First-principles data

[r2SCAN with HSE06 band edges] AlF3 [Cmcm], Ho on Al's site, site 8d at 0.25 0.25 0: emission FWHM at 300 K for electron capture in charge state +1 = 1.01 eV
[HSE] monoclinic Lu₂Si₂O₇ (lutetium disilicate) [C2/m], substitutional nitrogen impurity at the oxygen site, Wyckoff 2c, x = 0, y = 0, z = 0.5: emission FWHM at 300 K for electron capture in charge state 0 = 0.82 eV
[r2SCAN with HSE06 band edges] monoclinic Ca₄Ta₂O₉ [P2₁/c], tantalum antisite on the calcium site, 2d site at (0.5, 0, 0.5) (remark: further charges may be stable): FWHM at 300 K of the luminescence from hole capture by a centre of charge +2 = 0.61 eV
[r2SCAN with HSE06 band edges] orthorhombic YB₃O₆ (yttrium metaborate) [Ibam], substitutional beryllium impurity at the boron site, on the 4b lattice site at 0.5, 0, 0.25 (remark: further charges may be stable): emission FWHM at 300 K for electron capture in charge state 0 = 0.87 eV
[r2SCAN with HSE06 band edges] alpha-quartz-type boron arsenate, boron antisite on the arsenic site (remark: further charges may be stable): emission FWHM at 300 K for electron capture in charge state -1 = 0.90 eV
[r2SCAN with HSE06 band edges] KTP-type RTP, oxygen vacancy, 4a (0.22, 0.55, 0.68) (remark: further charges may be stable): FWHM at 300 K of the luminescence from hole capture by a centre of charge +1 = 0.58 eV
[r2SCAN with HSE06 band edges] rhombohedral Y₆SeO₁₂ [R3̄], substitutional lanthanum impurity at the yttrium site (remark: further charges may be stable): FWHM at 300 K of the luminescence from hole capture by a centre of charge -4 = 0.50 eV
[r2SCAN with HSE06 band edges] tetragonal PbTiO3 [P4mm], interstitial Fe (remark: further charges may be stable): emission FWHM at 300 K for electron capture in charge state +3 = 0.52 eV
[r2SCAN with HSE06 band edges] trigonal BaGe₄O₉ (barium tetragermanate) [P321], substitutional aluminum impurity at the germanium site, 1a (0, 0, 0): emission FWHM at 300 K for electron capture in charge state 0 = 0.72 eV
[r2SCAN+rVV10 with HSE06 band edges] rhombohedral ZnAlSbTe [R3m], aluminum vacancy (remark: further charges may be stable): FWHM at 300 K of the luminescence from hole capture by a centre of charge -3 = 0.23 eV
[r2SCAN with HSE06 band edges] alpha-magnesium pyrovanadate, substitutional silicon impurity at the vanadium site, 4e site (0.19, 0.02, 0.81) (remark: further charges may be stable): emission FWHM at 300 K for electron capture in charge state 0 = 0.69 eV
[r2SCAN with HSE06 band edges] tetragonal Ta₉VO₂₅ [I4̄], native vanadium interstitial (remark: further charges may be stable): emission FWHM at 300 K for electron capture in charge state +4 = 0.74 eV
[r2SCAN with HSE06 band edges] zinc-blende BP [F-43m], B vacancy (remark: further charges may be stable): FWHM at 300 K of the luminescence from hole capture by a centre of charge -1 = 0.21 eV
[r2SCAN with HSE06 band edges] triclinic MgGe₂O₅ [P1̄], substitutional lithium impurity at the magnesium site (remark: further charges may be stable): emission FWHM at 300 K for electron capture in charge state 0 = 0.71 eV
[r2SCAN with HSE06 band edges] tetragonal CuMg₂InS₄ [I4̄2m], substitutional nitrogen impurity at the sulfur site (remark: further charges may be stable): emission FWHM at 300 K for electron capture in charge state 0 = 0.31 eV
[r2SCAN+rVV10 with HSE06 band edges] hexagonal ordered Sr₀.₅Ca₀.₅P [P6̄2m], substitutional nitrogen impurity at the phosphorus site, 4h (1/3, 2/3, z) site with z = 0.31 (remark: further charges may be stable): emission FWHM at 300 K for electron capture in charge state +1 = 0.33 eV
[r2SCAN with HSE06 band edges] monoclinic Ge(TeO₃)₂ [P2₁/c], substitutional nitrogen impurity at the oxygen site, 4e site (0.29, 0.15, 0.99): emission FWHM at 300 K for electron capture in charge state 0 = 0.66 eV
[r2SCAN+rVV10 with HSE06 band edges] tetragonal CdBeTe₂ [I4̄2d], substitutional indium impurity at the cadmium site: FWHM at 300 K of the luminescence from hole capture by a centre of charge 0 = 0.33 eV
[r2SCAN with HSE06 band edges] tetragonal BaSr₄Au₂O₈ [I4/mmm], substitutional nitrogen impurity at the oxygen site: FWHM at 300 K of the luminescence from hole capture by a centre of charge -1 = 0.49 eV
[r2SCAN with HSE06 band edges] hexagonal YScO₃ (yttrium orthoscandate) [P6₃cm], substitutional cobalt impurity at the scandium site: emission FWHM at 300 K for electron capture in charge state 0 = 0.63 eV
[r2SCAN+rVV10 with HSE06 band edges] tetragonal ordered CuGa₀.₅Al₀.₅Te₂ [I4̄], substitutional cobalt impurity at the copper site, Wyckoff 2c, x = 0, y = 0.5, z = 0.25: emission FWHM at 300 K for electron capture in charge state +1 = 0.20 eV
[HSE] 2H-WS2 [P63/mmc], S vacancy: FWHM at 300 K of the luminescence from hole capture by a centre of charge -1 = 0.17 eV
[r2SCAN+rVV10 with HSE06 band edges] orthorhombic Ba₂MgBiSb [Cmc2₁], bismuth vacancy: FWHM at 300 K of the luminescence from hole capture by a centre of charge 0 = 0.26 eV
[r2SCAN+rVV10 with HSE06 band edges] triclinic Sn(PF₆)F [P1], interstitial copper atom (remark: further charges may be stable): FWHM at 300 K of the luminescence from hole capture by a centre of charge -1 = 0.69 eV
[r2SCAN with HSE06 band edges] orthorhombic Bi₄Cu₄S₉ [Pnma], sulfur vacancy, Wyckoff 4c, x = 0.19, y = 0.25, z = 0.25 (remark: further charges may be stable): FWHM at 300 K of the luminescence from hole capture by a centre of charge -2 = 0.27 eV
[r2SCAN with HSE06 band edges] orthorhombic La₃InO₆ [Cmc2₁], oxygen vacancy, on the 8b lattice site at 0.16, 0.01, 0.27 (remark: further charges may be stable): FWHM at 300 K of the luminescence from hole capture by a centre of charge +1 = 0.54 eV
[DD-RSH-CAM] zircon-type yttrium vanadate, substitutional molybdenum impurity at the vanadium site (remark: further charges may be stable): FWHM at 300 K of the luminescence from hole capture by a centre of charge 0 = 0.87 eV
[r2SCAN with HSE06 band edges] CdGeN2 [Pna21], Fe on Ge's site (remark: further charges may be stable): emission FWHM at 300 K for electron capture in charge state +2 = 0.36 eV
[r2SCAN with HSE06 band edges] 3C-carborundum, substitutional copper impurity at the silicon site: FWHM at 300 K of the luminescence from hole capture by a centre of charge -1 = 0.33 eV
[r2SCAN with HSE06 band edges] R-Nb2O5 [C2/m], Mo on Nb's site (remark: further charges may be stable): FWHM at 300 K of the luminescence from hole capture by a centre of charge 0 = 0.65 eV
[r2SCAN+rVV10 with HSE06 band edges] stibnite diantimony trisulfide, substitutional aluminum impurity at the antimony site, Wyckoff 4c, x = 0.35, y = 0.25, z = 0.97 (remark: further charges may be stable): FWHM at 300 K of the luminescence from hole capture by a centre of charge -2 = 0.45 eV
[r2SCAN with HSE06 band edges] monoclinic Y₂SiO₅ (yttrium oxyorthosilicate) [P2₁/c], substitutional iron impurity at the yttrium site, 4e site (0.03, 0.13, 0.23): FWHM at 300 K of the luminescence from hole capture by a centre of charge -1 = 0.66 eV